First-principles data

Calculations on cubic LaZn(110) on top of hexagonal AlN(11-20) with r2SCAN+rVV10 (remark: this method failed a lab check: work of separation) yield an interface separation energy of 1.74 J/m2.

Calculations on CuNi4Co3 (P4/mmm) (double counting: fixed, bands: r2scan, kelvin: 600) with r2SCAN+DMFT at 600 K with a fixed double counting yield a magnetic-ion share of the DMFT DOS at the gap edge where that share is smaller (0 if gapless or if a wide band sets the gap) of 0.00 %.

With r2SCAN+rVV10, we obtain for BaKPSe4 (Pnma) (remark: without LO-TO splitting) a highest phonon wavenumber at q = 0 (without LO–TO splitting) of 458 1/cm.

With PET-OMat-S (machine-learned potential), we obtain for RhTa5 (P4/mmm) a bulk elastic modulus of 200 GPa.

Calculations on Sc4SeTe2 (R-3m) (+1% (11-20) biaxial strain) with PET-OMat-S (machine-learned potential) yield a mean atomic volume of 24.9 A^3/atom.

With DFT (r2SCAN), we obtain for L11 PtPd (R-3m) a mean atomic volume of 15.1 A^3/atom.

With DFT (r2SCAN), we obtain for Os3Ge7 (Im-3m) an enthalpy of formation of 0.01 eV atom⁻¹.

With r2SCAN+U, we obtain for VMnP2O7 (C2) an electron effective mass m_n* (density of states) of 0.31 mₑ, an effective density of states in the conduction band at 300 K of 4.4e+18 per cm³, an energy distance to the next-lowest conduction band with the same spin orientation of 1.83 eV, a ΔE from CBM to opposite-spin CBM of 0.13 eV, a hole effective mass of 19 mₑ and a valence-band density-of-states effective mass of 14 mₑ.

With the study of a defect (r2SCAN, against HSE06's band edges), we obtain for interstitial Co in R-Nb2O5 (C2/m) a ΔE_f of the defect at midgap under optimal growth conditions for its formation of -1.54 eV and a cobalt interstitial defect formation energy relative to the pure element, with the Fermi level at midgap of -1.54 eV.

Calculations on H in an interstitial position (H_i) in In2Ra2O5 (Ima2) with r2SCAN with HSE06 band edges yield an E(0/+1) - E_VBM of 1.87 eV and an E_CBM - E(0/+1) of 0.01 eV.

With DFT (r2SCAN), we obtain for RbCsF2 (Pnma) an enthalpy of formation of -2.85 eV atom⁻¹.

With SOGGA, we obtain for Ba2OsBiO6 (R-3) (-0.75% uniaxial strain along [1-100]) (remark: not the ground state; doubtful: the cells may differ in a second way, such as a distortion that only some of them made, so their differences needn't come from the stated change) a computed band-gap energy of 0.21 eV.

With DFT (r2SCAN), we obtain for LiTaSi2N4 (P63/mmc) a modulus of rigidity of 107.8 GPa and a Young's modulus (Y) of 269 GPa.

Calculations on MgMn2P2O8 (Amm2) with r2SCAN+U yield an absolute value of the nuclear quadrupole coupling constant of manganese of 27.0 MHz and a highest nuclear quadrupole resonance frequency of manganese of 7.59 MHz.

Calculations on Y3Fe2Al3O12 (Ia-3d) with r2SCAN+U yield a V_zz(Y) of -6.45 ×10²¹ V/m², a η_Q(Y) of 0.30, a V_zz(Fe) of -0.66 ×10²¹ V/m², a η_Q(Fe) of 0.01, a V_zz(Al) of -1.61 ×10²¹ V/m² and a η_Q(Al) of 0.00.

Calculations on NpLiRbCl6 (P-31c) with r2SCAN+rVV10 yield an averaged Rb self-IFC of 30 N/m, an averaged Li self-IFC of 23 N/m, an averaged Np self-IFC of 269 N/m and an averaged Cl self-IFC of 63 N/m.

With DFT (r2SCAN), we obtain for YLa2SbO7 (Imma) a Pugh ratio (K/G) of 1.91, a longitudinal acoustic velocity of 6.54 km/s, a shear sound velocity of 3.63 km/s, an average elastic wave velocity v_m of 4.05 km/s, a Θ_D of 492 K and a κ_min of 1.3 W/m·K.

Calculations on Li4Fe2SiO7 (P-1) with hybrid DFT (HSE06) yield a max abs(m) in Fe atomic spheres of 3.94 μ_B and a max abs(m) in O atomic spheres of 0.18 μ_B.

With DD-r2SCANH with spin-orbit coupling, we obtain for SnHgCs2Te4 (P4/nbm) an energy by which the lowest direct gap exceeds the band gap with the DD-r2SCANH functional of 0.11 eV.

Calculations on In2Sr5As (I4/mcm) with DFT (r2SCAN) yield a V_zz(In) of -13.2 ×10²¹ V/m², a η_Q(In) of 0.55, an absolute value of the nuclear quadrupole coupling constant of indium of 247 MHz, a highest nuclear quadrupole resonance frequency of indium of 40.2 MHz, a V_zz(As) of 2.53 ×10²¹ V/m² and a η_Q(As) of 0.00.

With r2SCAN+rVV10, we obtain for amorphous Si-Al-B-O (cation ratio Si:Al:B = 57:38:5) (remark: a learned potential made the glass) a high-frequency relative permittivity (ε_∞) of 2.30 and a static dielectric constant (electronic + ionic) of 4.79.

Calculations on mobile electrons in SnCdAg2Se2S2 (Fmm2) with r2SCAN + spin-orbit coupling (remark: The undoped crystal's own electrons and holes change the coefficient by 10 μV/K or more up to 10¹⁸ per cm³ at 600 K and up to 10¹⁹ at 900 K, and the second set's often at heavier doping and lower temperature too. Those values hang on the gap, and on giving electrons and holes the same relaxation time. r2SCAN usually makes a gap too narrow. HSE06 gives these bands a gap of 0.91 eV) yield a Seebeck coefficient S at T = 900 K and doping concentration 1e+18 cm⁻³ of -144 μV K⁻¹, a Seebeck coefficient S at T = 900 K and doping concentration 1e+19 cm⁻³ of -160 μV K⁻¹ and a Seebeck coefficient S at T = 900 K and doping concentration 1e+20 cm⁻³ of -74 μV K⁻¹.

With DFT (r2SCAN), we obtain for AlZn2Mo (P4/mmm) a mean atomic volume of 14.2 A^3/atom.

Calculations on Ca5Sr4Ba4 (I4/m) with hybrid DFT (HSE06) (remark: doubtful: it includes the strain energy of another functional's geometry) yield an enthalpy of formation of 0.03 eV atom⁻¹.